Computed values

We ran r²SCAN+rVV10 on Rb₂MnP₂S₆ (P2₁/c) and found that its phonon entropy at 50 K is 62 J/(mol K), its phonon entropy at 100 K is 146 J/(mol K), its phonon entropy at 200 K is 276 J/(mol K), its phonon entropy at 298 K is 366 J/(mol K), its phonon entropy at 600 K is 544 J/(mol K) and its phonon entropy at 1000 K is 681 J/(mol K).
We ran r²SCAN on Sr₈In₂Al (Immm) and found that its energy above the hull (EAH) is 78 meV per atom, its cohesive energy is 2.29 eV atom⁻¹, its D(E_F) is 0.53 per eV per atom, its unrenormalised electronic heat capacity coefficient is 13.6 mJ/(mol K²) and its ρ is 3.63 g/cm3.